{"compound": "tetragonal LaNiZn2Ga", "space_group": "No. 123", "method": "r2SCAN meta-GGA", "field gradient Vzz (Ni) [×10²¹ V/m²]": 1.32, "field gradient's asymmetry (Ni)": 0.00, "quadrupole coupling size (Ni) [MHz]": 5.16, "highest NQR line (Ni) [MHz]": 2.58, "field gradient Vzz (Zn) [×10²¹ V/m²]": -8.94, "field gradient's asymmetry (Zn)": 0.09}
{"compound": "cubic MgSn3", "space_group": "No. 221", "method": "r2SCAN meta-GGA", "field gradient Vzz (Mg) [×10²¹ V/m²]": 0.00, "field gradient Vzz (Sn) [×10²¹ V/m²]": 5.44, "field gradient's asymmetry (Sn)": 0.00}